Simulation summary

Within r2SCAN, potassium cobalt hafnium sulfide (KCoHfS3) in P21/m, monoclinic is found to have a mean electron mass of 0.69 electron masses.

Within r2SCAN+rVV10, K2TiBr2Cl4 in I4/mmm is found to have a mean electron mass of 2.70 electron masses.

Within r2SCAN, cesium thallium indium chloride (CsTlIn2Cl4) in P2/m, monoclinic (remark: doubtful) is found to have a mean electron mass of 0.46 electron masses.

MgSnF6 (magnesium hexafluorostannate) in Fm-3m, cubic was studied in r2SCAN+rVV10+SOC, where its mean electron mass equals 0.62 electron masses.

Within WC, Mg2CdHgTe4 in I-4 is found to have a mean electron mass of 0.11 electron masses.

Within r2SCAN+D3(BJ), Al4SeS3 in Cm (remark: doubtful) is found to have a mean electron mass of 0.45 electron masses.

Within PBEsol, Pb4Mg3Se2Te5 in R3m is found to have a mean electron mass of 0.61 electron masses.

SbAsP6 in R3, rhombohedral was studied in MGGAC, where its mean electron mass equals 0.74 electron masses.

Within r2SCAN, Na5CuO2S in P4/mmm, tetragonal is found to have a mean electron mass of 0.66 electron masses.

Within r2SCAN+D3(BJ), C28H24N2O4Te4 in P-1, triclinic is found to have a mean electron mass of 0.85 electron masses.

hafnium zirconium platinum antimonide (HfZr2Pt4Sb4) in I-42m, tetragonal was studied in r2SCAN, where its mean electron mass equals 0.33 electron masses.

Within r2SCAN+U+rVV10, MgNiF6 in R-3m is found to have a mean electron mass of 2.00 electron masses.

Rb2CdP2S6 in P21/c, monoclinic was studied in r2SCAN+rVV10, where its mean electron mass equals 0.88 electron masses.

magnesium tin iodide (MgSnI4) in C2/m, monoclinic was studied in r2SCAN+rVV10, where its mean electron mass equals 0.46 electron masses.

LiAcO2 in Cmcm was studied in r2SCAN, where its mean electron mass equals 0.57 electron masses.

Within v2-sregTM, Ba2BiTaO6 in R-3 is found to have a mean electron mass of 0.52 electron masses.

Within r2SCAN+U, V5O12 in P21/c is found to have a mean electron mass of 4.50 electron masses.

Within r2SCAN, KAmNb4O12 in Amm2 is found to have a mean electron mass of 10.00 electron masses.

Within PBEsol+D3(BJ), CH4N2Se in P4/nmm (at 1 GPa) is found to have a mean electron mass of 0.77 electron masses.

Within r2SCAN+rVV10, BaAl2S4 (barium thioaluminate) in I422, tetragonal is found to have a mean electron mass of 0.69 electron masses.

Within HSE06+D3(BJ), UO2Cl2 (uranyl chloride) in R-3m, rhombohedral (remark: doubtful) is found to have a mean electron mass of 7.74 electron masses.

Within r2SCAN, rubidium niobium oxide (Rb3NbO4) in I-42m, tetragonal (+4.5% (100) biaxial strain, out-of-plane dimension fixed) is found to have a mean electron mass of 0.61 electron masses.

magnesium indium gallium oxide (Mg2In3GaO8) in R-3m, rhombohedral was studied in r2SCAN, where its mean electron mass equals 0.28 electron masses.

bismuth aluminum oxide (Bi3Al5O12) in Ia-3d, cubic was studied in r2SCAN, where its mean electron mass equals 2.30 electron masses.